First-principles data

BiScSe3 (R3m), electrons
functional: r²SCAN+SOC
remark: The undoped crystal's own electrons and holes change the coefficient by 10 μV/K or more up to 10¹⁸ per cm³ at 600 K and up to 10¹⁹ at 900 K, and the second set's often at heavier doping and lower temperature too. Those values hang on the gap, and on giving electrons and holes the same relaxation time. r2SCAN usually makes a gap too narrow. HSE06 gives these bands a gap of 0.65 eV
highest power factor over relaxation time (with a coefficient of at least 100 microvolt per K, 300 K): 2.3 ×10¹⁰ W/(m K² s)